r2SCAN+SOC gives BaAg2SiTe2Se2 (#5) (remark: The undoped crystal's own electrons and holes change the coefficient by 10 μV/K or more up to 10¹⁸ per cm³ at 600 K and up to 10¹⁹ at 900 K, and the second set's often at heavier doping and lower temperature too. Those values hang on the gap, and on giving electrons and holes the same relaxation time. r2SCAN usually makes a gap too narrow. HSE06 gives these bands a gap of 0.93 eV) an intrinsic electrical conductivity divided by the relaxation time at room temperature of 3.5e-05 ×10¹⁸ per Ω m s, an intrinsic electrical conductivity divided by the relaxation time at 600 K of 0.016 ×10¹⁸ per Ω m s and an intrinsic electrical conductivity divided by the relaxation time at 900 K of 0.16 ×10¹⁸ per Ω m s.

r2SCAN+U predicts that PbNiF6 (#148) has a volumetric mass density of 5.87 g/cm3 and a decomposition energy ΔEd (compound minus competing phases) of -26 meV per atom.

r²SCAN gives Ni3Ga (#139) an ε2^inter(3 eV) of 8.4 and an ε2^inter(5 eV) of 8.0.

r²SCAN gives Nb2FeB2 (#71) a B-site Vzz of 0.22 ×10²¹ V/m², a B quadrupolar asymmetry parameter ηQ of 0.51, a magnitude of the B quadrupole coupling constant of 0.215 MHz and a B NQR frequency ν_NQR (highest line) of 0.112 MHz.